Computed values

## NiGa2 (I4/mmm)
r²SCAN results
net moment: 0.00 μB per formula unit

## AgNiRhCl6 (P-31m)
HSE06 results
remark: another spin order may be lower
net magnetic moment: 2.00 μB per formula unit